DFT results

r²SCAN shifted to the HSE06 gap run on CeNaRbF6 [P-31c, trigonal] finished: E_onset (direct absorption, α = 1/μm) = 5.80 eV, computed E_onset − Eg = 0.28 eV, E_onset (direct absorption, α = 10/μm) = 6.04 eV, direct absorption coefficient at 589 nm = 0.00 per μm, ideal PCE at 0.5 μm absorber thickness (direct transitions only) = 0.0 %
r²SCAN shifted to the HSE06 gap run on MgRbHF2 [P4/mmm, tetragonal] finished: E_onset (direct absorption, α = 1/μm) = 7.03 eV, computed E_onset − Eg = 0.11 eV, E_onset (direct absorption, α = 10/μm) = 7.27 eV, direct absorption coefficient at 589 nm = 0.00 per μm, ideal PCE at 0.5 μm absorber thickness (direct transitions only) = 0.0 %
r²SCAN+rVV10 shifted to the HSE06 gap run on alpha-sulfur finished: E_onset (direct absorption, α = 1/μm) = 3.39 eV, computed E_onset − Eg = 0.39 eV, E_onset (direct absorption, α = 10/μm) = 3.86 eV, direct absorption coefficient at 589 nm = 0.00 per μm, ideal PCE at 0.5 μm absorber thickness (direct transitions only) = 1.7 %
r²SCAN shifted to the HSE06 gap run on Lu2LiRbO4 [Cmcm, orthorhombic] finished: E_onset (direct absorption, α = 1/μm) = 5.69 eV, computed E_onset − Eg = 0.41 eV, E_onset (direct absorption, α = 10/μm) = 6.11 eV, direct absorption coefficient at 589 nm = 0.00 per μm, ideal PCE at 0.5 μm absorber thickness (direct transitions only) = 0.0 %
r²SCAN+rVV10 shifted to the HSE06 gap run on C16H10O10Zn2 [P-1] finished: E_onset (direct absorption, α = 1/μm) = 3.52 eV, computed E_onset − Eg = 0.00 eV, E_onset (direct absorption, α = 10/μm) = 3.52 eV, direct absorption coefficient at 589 nm = 0.00 per μm, ideal PCE at 0.5 μm absorber thickness (direct transitions only) = 1.2 %
r²SCAN shifted to the HSE06 gap run on LaGeSbO6 [P312, trigonal] finished: E_onset (direct absorption, α = 1/μm) = 5.86 eV, computed E_onset − Eg = 0.34 eV, E_onset (direct absorption, α = 10/μm) = 6.34 eV, direct absorption coefficient at 589 nm = 0.00 per μm, ideal PCE at 0.5 μm absorber thickness (direct transitions only) = 0.0 %
r²SCAN+rVV10 shifted to the HSE06 gap run on C12H6N4 [P2_1/c, monoclinic] finished: E_onset (direct absorption, α = 1/μm) = 4.27 eV, computed E_onset − Eg = 0.13 eV, E_onset (direct absorption, α = 10/μm) = 4.28 eV, direct absorption coefficient at 589 nm = 0.00 per μm, ideal PCE at 0.5 μm absorber thickness (direct transitions only) = 0.0 %
r²SCAN shifted to the HSE06 gap run on Al6Ba2O11 [Pnnm, orthorhombic] finished: E_onset (direct absorption, α = 1/μm) = 6.52 eV, computed E_onset − Eg = 0.54 eV, E_onset (direct absorption, α = 10/μm) = 7.49 eV, direct absorption coefficient at 589 nm = 0.00 per μm, ideal PCE at 0.5 μm absorber thickness (direct transitions only) = 0.0 %